DFT results

| compound | symmetry | case | theory | result |
|---|---|---|---|---|
| C14H8Se2 | #14 | - | HSE06+D3(BJ) | conduction-band effective mass 2.00 m_0 |
| AlNi2SbTi2 | #122 | electron transport | HSE06+SOC | absolute Seebeck coefficient S(T = 300 K) at doping level N = 1e+18 cm⁻³ -535 uV/K; absolute Seebeck coefficient S(T = 300 K) at doping level N = 1e+19 cm⁻³ -341 uV/K; absolute Seebeck coefficient S(T = 300 K) at doping level N = 1e+20 cm⁻³ -170 uV/K; absolute Seebeck coefficient S(T = 300 K) at doping level N = 1e+21 cm⁻³ -46 uV/K |
| C2Ga2Mo3Ta | #156 | - | r2SCAN | compression modulus 202 GPa |
| Br2SSn2 | #166 | - | HSE06 | calculated band gap Eg 1.25 eV |